Simulation summary

* Mo-Pd-Au compound MoPd2Au (R-3m): DFT-r2SCAN EFG asymmetry parameter η at the Mo site 0.00, EFG V_zz (Pd) 5.92 ×10²¹ V/m², EFG asymmetry parameter η at the Pd site 0.00
* HfZrFe2Ir2Al2 (P-4m2): DFT-r2SCAN EFG asymmetry parameter η at the Hf site 0.00, EFG V_zz (Zr) 0.043 ×10²¹ V/m², EFG asymmetry parameter η at the Zr site 0.00
* Pd2AuSi4 (palladium gold silicide) (R-3m): DFT-r2SCAN EFG asymmetry parameter η at the Pd site 0.00
* Hg3HfSe2F6 (P-3m1): DFT-r2SCAN EFG asymmetry parameter η at the Hf site 0.00, EFG V_zz (Se) -6.03 ×10²¹ V/m², EFG asymmetry parameter η at the Se site 0.00
* K3HgNi2F9 (potassium mercury nickel fluoride) (P-3m1): r²SCAN+U EFG asymmetry parameter η at the Ni site 0.00
* RbLi2YCl6 (rubidium lithium yttrium chloride) (R-3): r²SCAN+rVV10 EFG asymmetry parameter η at the Y site 0.00, EFG V_zz (Cl) 2.03 ×10²¹ V/m², EFG asymmetry parameter η at the Cl site 0.25, absolute value of eQV_zz/h at the chlorine nucleus 4.02 MHz, highest Cl NQR frequency 2.03 MHz